First-principles data

crystal	space group	theory	result
cubic lithium bismuthide	-	DFT-r2SCAN	unit cell volume (16 atoms) 303.7 Å³
barium strontium cobalt oxide BaSrCo4O6	C2/m	r2SCAN+rVV10	unit-cell volume 329.2 Å³; number of formula units Z 2
BPO4	F-43m	WC	cell volume V 326.6 Å³; number of formula units Z 4; volume per atom 13.61 Å³
Ga2Se3	C2/m	rVV10	cell volume 517.7 Å³; number of formula units Z 4
Ta5Ga2Si	I4/mcm	DFT-r2SCAN	volume of the unit cell (32 atoms) 522.9 Å³
intermetallic Ta3Ni	Pm-3n	MS-B86bl	unit-cell volume (8 atoms) 128.8 Å³
B6As5N	P31m	GFN1-xTB (tight binding)	conventional cell volume 140.1 Å³; number of atoms in the cell 12
Sc3NiAl2C	Fd-3m	DFT-r2SCAN	unit cell volume 1765 Å³; number of formula units Z 16
NbSe	C2/m	r2SCAN+rVV10	volume of the conventional unit cell 465.8 Å³; number of formula units Z 12; volume per atom 19.41 Å³
YSbSe	P4/nmm	DFT-r2SCAN	cell volume V 152.5 Å³; number of formula units Z 2
Nb9O21(PO4)	I-4	DFT-r2SCAN	unit-cell volume 938.7 Å³; number of atoms in the cell 70
mercury zinc telluride HgZnTe2	P3m1	rSCAN	unit cell volume 127.6 Å³; number of formula units Z 1